{"formula": "Co2NbTiSi2", "sg": "#8", "xc": "DFT-r2SCAN", "unit-cell volume (12 atoms) [Å³]": 175.7}
{"formula": "perovskite YGaO3", "sg": "Pnma", "xc": "DFT-HSE06", "unit-cell volume [Å³]": 218.8, "number of formula units Z": 4}
{"formula": "LuHBrI", "sg": "#164", "xc": "rev-vdW-DF2", "unit-cell volume (Z = 2) [Å³]": 184.2}
{"formula": "C7H8S", "sg": "#4", "xc": "HSE06+D3", "unit-cell volume (Z = 2) [Å³]": 338.5}
{"formula": "WBe4O7", "sg": "#186", "xc": "DFT-r2SCAN", "unit-cell volume (24 atoms) [Å³]": 218.4, "volume per atom [Å³]": 9.100}
{"formula": "TiTe3 (titanium tritelluride)", "sg": "#11", "xc": "r2SCAN+D3(BJ)", "unit-cell volume [Å³]": 216.0, "number of formula units Z": 2}
{"formula": "Pb3MnO8", "sg": "#166", "xc": "r2SCAN+rVV10", "unit-cell volume (hexagonal axes, 36 atoms) [Å³]": 456.1}
{"formula": "SnGeTe2", "sg": "Cm", "xc": "DFT-PBEsol", "unit-cell volume [Å³]": 228.4, "number of atoms in the cell": 8, "volume per atom [Å³]": 28.55}
{"formula": "In3Mg", "sg": "#139", "xc": "AM05", "unit-cell volume [Å³]": 193.4, "number of formula units Z": 2, "volume per atom [Å³]": 24.18}
{"formula": "SrCa2Ga9", "sg": "R-3m", "xc": "DFT-PBEsol", "remark": "doubtful", "unit-cell volume (hexagonal axes) [Å³]": 723.8, "number of atoms in the cell": 36}
{"formula": "TaPtSi", "sg": "Pnma", "xc": "DFT-r2SCAN", "unit-cell volume [Å³]": 181.0, "number of formula units Z": 4, "volume per atom [Å³]": 15.08}
{"formula": "Ga3Al2AsSb4", "sg": "Imm2", "xc": "PET-OMAD-S (machine-learned potential)", "unit-cell volume [Å³]": 550.1, "number of formula units Z": 2}
{"formula": "NpCu2K2Se4", "sg": "#12", "xc": "r2SCAN+rVV10", "unit-cell volume (18 atoms) [Å³]": 439.7, "volume per atom [Å³]": 24.43}
{"formula": "millerite (nickel(II) sulfide)", "xc": "RPBE", "unit-cell volume (hexagonal axes, Z = 9) [Å³]": 257.2}
{"formula": "Bi3O3S", "sg": "#148", "xc": "DFT-r2SCAN", "unit-cell volume (hexagonal axes) [Å³]": 847.6, "number of formula units Z": 6}
{"formula": "Cd8Pt", "sg": "#139", "xc": "DFT-PBEsol", "unit-cell volume (18 atoms) [Å³]": 349.1}
{"formula": "AuEuSb", "sg": "#194", "xc": "revPBE+D3", "unit-cell volume (6 atoms) [Å³]": 149.0}
{"formula": "YAg2Al2", "sg": "I4/mmm", "xc": "PET-MAD-S 1.6 (machine-learned potential)", "unit-cell volume (10 atoms) [Å³]": 198.9}
{"formula": "Nb5Cr", "sg": "Cmmm", "xc": "DFT-r2SCAN", "unit-cell volume (Z = 2) [Å³]": 203.4, "volume per atom [Å³]": 16.95}
{"formula": "ZnAgY4", "sg": "#123", "xc": "PET-OMAD-S (machine-learned potential)", "unit-cell volume (Z = 1) [Å³]": 153.2}
{"formula": "PuPb2Cl8", "sg": "#12", "xc": "r2SCAN+rVV10", "unit-cell volume (Z = 2) [Å³]": 638.4}
{"formula": "Co2Sb2Se5", "sg": "P21/m", "xc": "r2SCAN+rVV10", "unit-cell volume [Å³]": 398.9, "number of atoms in the cell": 18}
{"formula": "Ba2KSbO", "sg": "#12", "xc": "DFT-HSE06", "unit-cell volume (10 atoms) [Å³]": 307.1, "volume per atom [Å³]": 30.71}
{"formula": "PbZn7S7Se", "sg": "P3m1", "xc": "DFT-r2SCAN", "unit-cell volume (16 atoms) [Å³]": 340.3, "volume per atom [Å³]": 21.27}
{"formula": "wurtzite lithium chloride", "xc": "DFT-PBEsol", "unit-cell volume [Å³]": 80.58, "number of atoms in the cell": 4}
{"formula": "InLa2S4Cl", "sg": "#12", "xc": "DFT-PBEsol", "unit-cell volume [Å³]": 363.4, "number of formula units Z": 2}
{"formula": "Ni2IrSn4", "sg": "R-3m", "xc": "DFT-r2SCAN", "unit-cell volume (hexagonal axes, 21 atoms) [Å³]": 397.9, "volume per atom [Å³]": 18.95}
{"formula": "BiPdEr", "sg": "#216", "xc": "DFT-PBEsol", "unit-cell volume [Å³]": 292.9, "number of formula units Z": 4}
{"formula": "Cs2BeTeS", "sg": "Ima2", "xc": "HSEsol", "unit-cell volume [Å³]": 679.4, "number of atoms in the cell": 20}
{"formula": "RbSrHgBi", "sg": "F-43m", "xc": "r2SCAN+rVV10", "unit-cell volume (Z = 4) [Å³]": 565.9}
{"formula": "FeBa2SbSe5", "sg": "#62", "xc": "r2SCAN+rVV10", "unit-cell volume (Z = 4) [Å³]": 1062, "volume per atom [Å³]": 29.51}
{"formula": "CuMo2Ti", "sg": "#216", "xc": "DFT-r2SCAN", "unit-cell volume (Z = 4) [Å³]": 237.1}